Compound	Space group	Case	Functional	Remark	Result
Ti4AlCN2	P63/mmc	-	r2SCAN meta-GGA	-	resistivity at 300 K with current parallel to a 84 μΩ-cm; resistivity ρc at T = 300 K 140 μΩ-cm
Cu5AgAu4	P4/mmm	-	r2SCAN meta-GGA	-	silver electric field gradient (Vzz) 1.83 ×10²¹ V/m²; silver electric field gradient (EFG) asymmetry parameter 0.00
MgHf2Al3	P63/mmc, no. 194	-	r2SCAN meta-GGA	-	bulk resistivity times mean free path along the axis where the product is largest 21.8 ×10⁻¹⁶ Ω m²; spin polarization P of the electric current -5 %
Mg2Pd5P	Pbam, no. 55	-	r2SCAN meta-GGA	-	density of states at the Fermi level 0.36 per eV per atom
MgRhGa	I4mm, no. 107	-	r2SCAN meta-GGA	-	volume per atom 15.3 Å^3/atom
C10H13ClN2O4S	C2/m, no. 12	-	r²SCAN with spin–orbit coupling	-	valence-band spin splitting 0.00 meV; linear-in-k valence-band spin-splitting parameter 0.00 eV Å; conduction-electron spin splitting 0.00 meV; k-linear conduction-band spin-splitting coefficient 0.00 eV Å
In5P4Sb	Imm2, no. 44	-	r2SCAN meta-GGA	-	softest optical mode frequency at q = 0 (negative if unstable) 43.00 1/cm
TiTa2AgZnSn2Ge	P4bm	-	r2SCAN meta-GGA	the magnetic order is undecided	maximum local magnetic moment 0.82 μB; magnetization 0.04 T; magnitude of the spin polarisation of the Fermi-level density of states 2 %; energy advantage of parallel spin alignment over the best alternative arrangement 1 meV per magnetic atom
PbMnPtO6	P-31c	-	r2SCAN meta-GGA	-	magnetic moment per atom 0.00 μB per atom
Ca2Co3O8	R-3m	-	r2SCAN meta-GGA	-	G-modulus 61 GPa; elastic modulus (E) 160 GPa
wolframite-type nickel(II) tungstate	-	at 4 GPa	PBEsol+DMFT	-	max. long-lived d moment (PM state) 1.821 μB; instantaneous d-shell moment (maximum over sites) 1.875 μB
Ti2Ga3(1 0 0)	P4/m, no. 83	9.3 Å film	PET-MAD-S 1.6 (machine-learned potential)	-	γ_surf 1.69 J/m^2